DFT results

| Crystal | Space group | Theory | Calculated E$_{gap}$ [eV] |
|---|---|---|---|
| trigonal PdAs$_2$O$_6$ | P$\bar{3}$1m, no. 162 | DFT (r2SCAN) | 1.48 |